1. ordered InAs$_{0.8}$Sb$_{0.2}$ (R3m, rhombohedral), -1.5% uniaxial strain along [11-20]: PBEsol lowest optical phonon at the zone centre (negative if imaginary) 26.24 cm⁻¹
2. ordered Ta$_{0.25}$Nb$_{0.75}$Mo (Pmmm, orthorhombic): r2SCAN electron-phonon coupling constant λ 0.283, electrons' mean free path at 300 K 14.96 nm
3. NbVF6 (I4/mmm), +4.5% biaxial strain in the (001) plane, other dimensions held: v2-sregTM largest spin moment on one atom 2.454 μB
4. Co$_{2}$Pt (P-3m1, trigonal), u: 6.4, double counting: fixed, kelvin: 600: PBEsol+DMFT at 600 K with U = 6.4 eV and a fixed double counting, paramagnetic paramagnet's gap by DMFT 0.0 eV, mass enhancement by DMFT 2.50, electronic heat capacity coefficient γ by DMFT, per formula unit 54.0 mJ/(mol K²), paramagnet's largest lasting local moment along one axis by DMFT 1.10 μB, largest instantaneous local moment along one axis by DMFT 1.72 μB